First-principles data

We ran rev-vdW-DF2 on BiI3-type erbium iodide and found that its unit cell volume (hexagonal axes) is 983.0 Å³ and its number of formula units Z is 6.

When Cl₆K₂MnTl₂ (C2/m, no. 12) is calculated with r2SCAN+U+rVV10, the volume of the unit cell (22 atoms) is 665.9 Å³.

We ran r2SCAN on Al₂Ga₂InSb₅ (Imm2, no. 44) and found that its unit-cell volume (20 atoms) is 606.1 Å³.

When Ir4SnPb3 (Imm2) is calculated with MACE-MPA-0 (machine-learned potential), the conventional cell volume is 340.1 Å³ and the number of formula units Z is 2.

We ran OFR2 on LaZrGe (P4/nmm) and found that its cell volume is 149.5 Å³, its number of atoms in the cell is 6 and its volume per atom is 24.92 Å³.

When GaAl5N5As (Cm) is calculated with r2SCAN, the unit-cell volume is 290.5 Å³ and the number of formula units Z is 2.

When TiTaNiAu (P4mm) is calculated with LDA, the unit-cell volume (4 atoms) is 58.63 Å³.

We ran PBEsol on ZnSnF6 (R-3) and found that its unit cell volume (hexagonal axes, Z = 3) is 329.1 Å³ and its volume per atom is 13.71 Å³.